Computed values

Q: What does r2SCAN with HSE06's shift give for amorphous Si58Ba26Zr16 oxide (remark: a learned potential made the glass)?
A: The calculated Tauc optical gap is 5.784 eV and the n(633 nm) is 1.684.

Task: estimate the DFT-r2SCAN result for Np1 Si1 (Cmcm).
Answer: elastic stiffness constant C11 130 GPa, elastic stiffness constant C12 40.4 GPa, elastic stiffness constant C13 54.6 GPa, elastic stiffness constant C22 106 GPa, elastic stiffness constant C23 46.1 GPa and elastic stiffness constant C33 148 GPa

Q: What does r2SCAN+U give for K1 O10 V4 (Cmcm)?
A: The number of 3p electrons per potassium atom in filled states is 6.0, the barycentre of the filled part of the K 3p band referenced to the Fermi energy is -12.87 eV, the number of 3d electrons per vanadium atom in filled states is 2.9, the barycentre of the filled part of the V 3d band referenced to the Fermi energy is -5.04 eV, the number of 2p electrons per oxygen atom in filled states is 4.7 and the barycentre of the filled part of the O 2p band referenced to the Fermi energy is -4.35 eV.

Q: What does DFT (LDA) give for Ge4 Mg1 Sr1 (P6/mmm)?
A: The formation energy from the elements is -0.26 eV/atom.

Q: What does DFT-r2SCAN give for Ag2 S3 Si1 (Cmc21)?
A: The volume is 21.3 Å³ per atom.

Q: What does r2SCAN with spin–orbit coupling give for Ba1 N2 Ti1 (P4/nmm) (remark: The undoped crystal's own electrons and holes change the coefficient by 10 μV/K or more up to 10¹⁸ per cm³ at 900 K, and the second set's often at heavier doping and lower temperature too. Those values hang on the gap, and on giving electrons and holes the same relaxation time. r2SCAN usually makes a gap too narrow. HSE06 gives these bands a gap of 1.74 eV)?
A: The σ_a/τ (undoped, 600 K) is 0.0019 ×10¹⁸ per Ω m s and the σ_a/τ (undoped, 900 K) is 0.073 ×10¹⁸ per Ω m s.

Q: What does r2SCAN+rVV10 shifted to the HSE06 gap give for Cl1 O2 Rb5 (I4/mcm)?
A: The n_o(589 nm) is 1.85 and the refractive index for 589 nm light polarised parallel to the c-axis is 1.92.

Q: What does MACE-MPA-0 (machine-learned potential) give for Sc5 Si3 (I4/mcm)?
A: The volume is 19.2 Å³ per atom.

Q: What does GAM give for As1 P2 Ta3 (Fdd2)?
A: The θ_D from elastic constants is 426.1 K.

Q: What does HSE06 with spin–orbit coupling give for electrons in CdIn2SnAs4 (I-42m)?
A: The peak relaxation-time-normalized power factor at 900 K with S at least 100 μV K⁻¹ in absolute value is 3.3 ×10¹⁰ W/(m K² s).

Q: What does r2SCAN+U give for Hf1 O4 V1 (C2/m)?
A: The F_vib(50 K) is 70 meV/atom, the F_vib(100 K) is 69 meV/atom, the F_vib(200 K) is 60 meV/atom, the F_vib(298 K) is 45 meV/atom, the F_vib(600 K) is -39 meV/atom and the F_vib(1000 K) is -204 meV/atom.

Q: What does HSE06 with spin–orbit coupling give for holes in Al1 Sb1 Te1 Zn1 (R3m)?
A: The maximum PF/τ at 300 K is 5.1 ×10¹⁰ W/(m K² s), the maximum PF/τ at 600 K is 16 ×10¹⁰ W/(m K² s) and the maximum PF/τ at 900 K is 30 ×10¹⁰ W/(m K² s).